Simulation summary

At the DFT-LDA level, BaPdSi3 in I4mm shows a unit cell volume of 189.5 Å³ and a number of atoms in the cell of 10.

At the HSE12 level, zeta-Nb$_{4}$C$_{3}$ shows a unit cell volume (hexagonal axes) of 256.8 Å³ and a number of formula units Z of 3.

According to r2SCAN meta-GGA, orthorhombic magnesium tin nitride has a unit cell volume (16 atoms) of 222.7 Å³.

According to DFT (PBEsol), CdHgZn$_{3}$Se$_{5}$ in R3m, #160 has a unit cell volume (hexagonal axes) of 744.4 Å³ and a number of formula units Z of 3.

According to HSE06 hybrid DFT, CsLi3Ta2Nb2S12 in C2/m has a unit cell volume (40 atoms) of 787.7 Å³.

At the DFT (PBEsol) level, Co$_{7}$PtPd$_{6}$ in P4/mmm, #123 shows a unit cell volume of 178.0 Å³, a number of atoms in the cell of 14 and a volume per atom of 12.72 Å³.

According to r2SCAN+U+rVV10, NaPb$_{2}$CrCl$_{8}$ in P2/m, #10 has a unit cell volume (12 atoms) of 321.5 Å³.

At the BEEF-vdW level, barium dihydride (BaH$_{2}$) in Pnma, #62 shows a unit cell volume of 228.8 Å³, a number of atoms in the cell of 12 and a volume per atom of 19.07 Å³.

At the r2SCAN meta-GGA level, Re8CuAl5 in P4mm shows a unit cell volume (Z = 2) of 391.7 Å³ and a volume per atom of 13.99 Å³.

According to DFT (PBEsol), GeSi2 in Cm has a unit cell volume of 500.2 Å³ and a number of formula units Z of 8.

According to r2SCAN meta-GGA, LaYGaSi in F$\bar{4}$3m, #216 has a unit cell volume (Z = 4) of 388.1 Å³ and a volume per atom of 24.26 Å³.

According to r2SCAN+rVV10, Mg$_{3}$NiO$_{4}$ in Pm$\bar{3}$m, #221 has a unit cell volume (8 atoms) of 72.94 Å³.